Formula, Space group, System, Functional, Result
SnP2O6F2, "P-3, no. 147", at 300 K, r2SCAN+rVV10, lattice thermal conductivity along the a axis 6.5 W/m·K; lattice thermal conductivity along the b axis 6.5 W/m·K; lattice thermal conductivity along [001] 1.2 W/m·K
MoO3, P63, at 600 K, DFT-r2SCAN, "κ_lat 3.9 W/m·K; monoisotopic lattice thermal conductivity 3.9 W/m·K; lattice thermal conductivity of a polycrystal with 100 nm grains 3.1 W/m·K; lattice thermal diffusivity αL 1.3 mm²/s; isochoric heat capacity per unit volume 3.06 MJ/(m³ K); anharmonic linewidth/frequency (heat-capacity-weighted, %) 4.0"
Li2CaSiO4 (lithium calcium silicate), "I-42m, no. 121", at 300 K, DFT-r2SCAN, "κ_lat 7.9 W/m·K; monoisotopic lattice thermal conductivity 8.1 W/m·K; lattice thermal conductivity of a polycrystal with 100 nm grains 6.1 W/m·K; lattice thermal diffusivity αL 2.8 mm²/s; isochoric heat capacity per unit volume 2.79 MJ/(m³ K); anharmonic linewidth/frequency (heat-capacity-weighted, %) 1.7"
ZnCoTeO6, P-31c, at 600 K, r2SCAN+U, "κ_lat 3.1 W/m·K; monoisotopic lattice thermal conductivity 3.1 W/m·K; lattice thermal conductivity of a polycrystal with 100 nm grains 2.6 W/m·K; lattice thermal diffusivity αL 0.86 mm²/s; isochoric heat capacity per unit volume 3.60 MJ/(m³ K); anharmonic linewidth/frequency (heat-capacity-weighted, %) 4.3"